Ca₄SO₃ [Pm3̄m] / PET-OMAD-S (machine-learned potential) / bulk modulus K 86 GPa
PbMgZn2Te4 [R3m] / DFT-r2SCAN / V/N 31.9 Å3/atom
Mo₃S₅Se [Cm], two-dimensional crystal, 2-layer-thick film / DFT (LDA) / cleaving energy 0.35 J m⁻²
NaTaH₆ [P6̄m2] / DFT-PBE / mass density 4.28 g/cm³ / cohesion energy 2.92 eV atom⁻¹
K₂Ti₅O₈N₂ [C2/m] / r2SCAN+rVV10 / mass density 3.82 g/cm³ / formation energy with respect to competing phases 55 meV per atom / cohesion energy 6.25 eV atom⁻¹
Li₂ZrF₆ (lithium hexafluorozirconate) [P3̄1m] / r2SCAN+rVV10 / ΔEf -3.72 eV atom⁻¹
Eu₂(SO₄)F₂ [C2/c] / r2SCAN+rVV10 / mass density 5.97 g/cm³ / cohesion energy 5.33 eV atom⁻¹
W2MoCrC4 [Pmm2], -1% biaxial strain in the (001) plane / DFT-PBEsol / V/N 9.7 Å3/atom
CsYMnTe₃ [Cmcm] / r2SCAN+rVV10 / ΔEf -1.34 eV atom⁻¹
NaSn₂F₅ [P1̄] / r2SCAN+rVV10 / ΔEf -2.59 eV atom⁻¹
CsPdBr₃ [Pm3̄m] / r2SCAN+rVV10 / mass density 5.56 g/cm³ / cohesion energy 3.05 eV atom⁻¹ / electronic density of states at the Fermi level N(EF) 0.238 per eV per atom
CdCu₂S₂ [I4/mmm] / r2SCAN+rVV10 / density of electronic states g(E) within roughly 0.2 eV on either side of the Fermi level 0.277 states/eV per atom
rock-salt scandium monoselenide / DFT-PBE (remark: without LO-TO splitting) / highest phonon wavenumber at q = 0 (without LO–TO splitting) 229 cm-1
Rb₂HgTe₂ [Ibam] / r2SCAN+rVV10 (remark: without LO-TO splitting) / highest phonon wavenumber at q = 0 (without LO–TO splitting) 134 cm-1
Sr2MnO4 [I4/mmm], start: r²SCAN / spin-polarised G0W0@r2SCAN (with PBEsol+U's spin-orbit coupling added) / fundamental gap from one-shot GW on top of r2SCAN with SOC included 2.56 eV / conduction band edge spin splitting (r2SCAN+G0W0 with SOC) 0.00 eV / energy of the lowest unoccupied d level above the conduction band minimum (G0W0 on r2SCAN, with SOC) 0.00 eV
GeTe2 [I-42d] / r2SCAN+rVV10 / mass density 5.36 g/cm³ / cohesion energy 3.04 eV atom⁻¹